Computed values

compound	symmetry	functional	result
Ba2CdSi2O7	P-421m	DFT-r2SCAN	unit cell volume 388.8 Å³; number of formula units Z 2
NiCu3Ti2	Cmmm, orthorhombic	BEEF-vdW	volume of the conventional unit cell (Z = 2) 162.5 Å³; volume per atom 13.54 Å³
CaKI2Br	P1, triclinic	DFT-r2SCAN	volume of the conventional unit cell 423.0 Å³; number of formula units Z 2
In2CdSiO6	R-3, rhombohedral	DFT-r2SCAN	unit cell volume (hexagonal axes) 340.7 Å³; number of atoms in the cell 30